Calculated properties

r²SCAN gives tetragonal SrCa2Ag2 in I4/mmm, No. 139 an abs(CQ) for Ca of 0.359 MHz, a position of the highest-frequency peak in the calcium NQR spectrum of 0.077 MHz, a principal component of the electric field gradient at the silver site of -5.82 ×10²¹ V/m² and an asymmetry parameter η of the Ag EFG tensor of 0.00.
r²SCAN predicts that tetragonal Sc2AuAl in P4/mmm, No. 123 has an abs(CQ) for Al of 4.59 MHz and a position of the highest-frequency peak in the aluminum NQR spectrum of 1.38 MHz.
r²SCAN gives orthorhombic Sc2ZrF11 in Ibam, No. 72 an abs(CQ) for Zr of 28.6 MHz and a position of the highest-frequency peak in the zirconium NQR spectrum of 8.27 MHz.
r2SCAN+U gives CoMnPtO6 in P-31c an abs(CQ) for Mn of 0.327 MHz, a position of the highest-frequency peak in the manganese NQR spectrum of 0.098 MHz, a principal component of the electric field gradient at the oxygen site of -10.9 ×10²¹ V/m², an asymmetry parameter η of the O EFG tensor of 0.61, an abs(CQ) for O of 6.74 MHz and a position of the highest-frequency peak in the oxygen NQR spectrum of 1.90 MHz.
r²SCAN predicts that TlAgHfSeS2 in P21/m has an abs(CQ) for Hf of 729 MHz, a position of the highest-frequency peak in the hafnium NQR spectrum of 148 MHz, a principal component of the electric field gradient at the selenium site of 15.3 ×10²¹ V/m² and an asymmetry parameter η of the Se EFG tensor of 0.28.
r²SCAN gives tetragonal LaPd2BiSb in P4/nmm, No. 129 an abs(CQ) for Bi of 394 MHz, a position of the highest-frequency peak in the bismuth NQR spectrum of 65.7 MHz, a principal component of the electric field gradient at the antimony site of 0.46 ×10²¹ V/m², an asymmetry parameter η of the Sb EFG tensor of 0.00, an abs(CQ) for Sb of 6.00 MHz and a position of the highest-frequency peak in the antimony NQR spectrum of 1.80 MHz.
r²SCAN gives trigonal Li3GdAs2 in P-3m1, No. 164 an abs(CQ) for As of 7.15 MHz and a position of the highest-frequency peak in the arsenic NQR spectrum of 3.58 MHz.
r²SCAN predicts that trigonal CsKB8O12F2 in P321, No. 150 has an abs(CQ) for K of 2.45 MHz, a position of the highest-frequency peak in the potassium NQR spectrum of 1.22 MHz, a principal component of the electric field gradient at the fluorine site of 14.3 ×10²¹ V/m² and an asymmetry parameter η of the F EFG tensor of 0.00.
r2SCAN+U gives rhombohedral Cs2VW3O12 in R-3m, No. 166 an abs(CQ) for V of 11.1 MHz, a position of the highest-frequency peak in the vanadium NQR spectrum of 2.38 MHz, a principal component of the electric field gradient at the tungsten site of -36.2 ×10²¹ V/m² and an asymmetry parameter η of the W EFG tensor of 0.19.
r²SCAN predicts that tetragonal Zr4ZnP in P4/mcc, No. 124 has an abs(CQ) for Zn of 6.56 MHz, a position of the highest-frequency peak in the zinc NQR spectrum of 1.97 MHz, a principal component of the electric field gradient at the phosphorus site of 7.63 ×10²¹ V/m² and an asymmetry parameter η of the P EFG tensor of 0.00.
r2SCAN+U+rVV10 predicts that triclinic C12H20N2NiO12 in P-1, No. 2 has an abs(CQ) for Ni of 10.2 MHz and a position of the highest-frequency peak in the nickel NQR spectrum of 5.31 MHz.
r²SCAN gives BaRu2Si2 in I4/mmm an abs(CQ) for Ru of 99.3 MHz, a position of the highest-frequency peak in the ruthenium NQR spectrum of 29.8 MHz, a principal component of the electric field gradient at the silicon site of 4.32 ×10²¹ V/m² and an asymmetry parameter η of the Si EFG tensor of 0.00.
r²SCAN predicts that orthorhombic K2LiTiP2 in Ibam, No. 72 has an abs(CQ) for Li of 0.120 MHz, a position of the highest-frequency peak in the lithium NQR spectrum of 0.068 MHz, a principal component of the electric field gradient at the titanium site of -4.41 ×10²¹ V/m², an asymmetry parameter η of the Ti EFG tensor of 0.73, an abs(CQ) for Ti of 26.3 MHz and a position of the highest-frequency peak in the titanium NQR spectrum of 5.32 MHz.
r²SCAN predicts that hexagonal Ca3PdSn5 in P-62m, No. 189 has an abs(CQ) for Pd of 10.1 MHz and a position of the highest-frequency peak in the palladium NQR spectrum of 3.03 MHz.
r2SCAN+rVV10 predicts that monoclinic Cs3Na2InI6 in C2/m, No. 12 has an abs(CQ) for In of 32.0 MHz and a position of the highest-frequency peak in the indium NQR spectrum of 5.30 MHz.
r2SCAN+rVV10 predicts that monoclinic Rb2TlTeS in P2_1/m, No. 11 has an abs(CQ) for S of 18.7 MHz and a position of the highest-frequency peak in the sulfur NQR spectrum of 9.37 MHz.